r2SCAN gives Ga2Sc (Imma) a ΔEf of -0.62 eV/atom.